First-principles data

(PCl₄)(ICl₂) (P4̄2₁m) was studied in r2SCAN + spin-orbit coupling, where its valence spin splitting equals 11 meV and its conduction spin splitting equals 0.00 meV. Within r²SCAN, ScCrPt₆ (P4/mmm) (remark: metallic, and in good metals electrons carry most of the heat) is found to have a bulk over shear modulus of 2.35, a longitudinal sound speed of 4.53 km/s, a transverse sound speed of 2.36 km/s, a mean sound speed of 2.64 km/s, a Debye temperature of 316 K and a minimum lattice thermal conductivity of 0.83 W/(m K). Within r2SCAN+U, CoMn₃O₈ (R3̄m) is found to have a net magnetic moment of 0.83 μB per atom. Within r²SCAN, Zr₂ZnAs (Amm2) is found to have a mean Bader charge (Zr) of 1.30 e, a mean Bader charge (Zn) of -0.98 e and a mean Bader charge (As) of -1.63 e.